Computed values

SrPtP (P2_13) | r2SCAN meta-GGA | electronic DOS at the Fermi energy 0.23 per eV per atom
TiCu2 (Cmcm) | r2SCAN meta-GGA | electronic DOS at the Fermi energy 0.30 per eV per atom
Cu2AlGeTe4 (I-42m) | r²SCAN+rVV10 | electronic DOS at the Fermi energy 0.33 per eV per atom
SrAu6Si (R-3m) | r2SCAN meta-GGA | electronic DOS at the Fermi energy 0.38 per eV per atom
Ta2SiC (P6_3/mmc) | r2SCAN meta-GGA | electronic DOS at the Fermi energy 0.28 per eV per atom
SrPd3As2 (C2/m) | r2SCAN meta-GGA | electronic DOS at the Fermi energy 0.44 per eV per atom
V4ZnGeN2 (P-6m2) | r2SCAN meta-GGA | electronic DOS at the Fermi energy 0.45 per eV per atom
Sc8Mg (Fmmm) | r2SCAN meta-GGA | electronic DOS at the Fermi energy 0.75 per eV per atom
TiV2Al2 (P4/mbm) | r2SCAN meta-GGA | electronic DOS at the Fermi energy 0.60 per eV per atom
La4NiPt3 (Pmm2) | r2SCAN meta-GGA | electronic DOS at the Fermi energy 0.74 per eV per atom
Y4SnSeS2 (P2/m) | r2SCAN meta-GGA | electronic DOS at the Fermi energy 0.34 per eV per atom
SbTeSe3 (P2_1/m) | r²SCAN+rVV10 | electronic DOS at the Fermi energy 0.39 per eV per atom
YAlSi (I4_1md) | r2SCAN meta-GGA | electronic DOS at the Fermi energy 0.069 per eV per atom
SrNiGa (C2/m) | r2SCAN meta-GGA | electronic DOS at the Fermi energy 0.62 per eV per atom
Ca3Ce2UAs6 (C2/m) | r²SCAN+rVV10 | electronic DOS at the Fermi energy 0.89 per eV per atom
PrAuGe (P6_3mc) | r2SCAN meta-GGA | electronic DOS at the Fermi energy 0.28 per eV per atom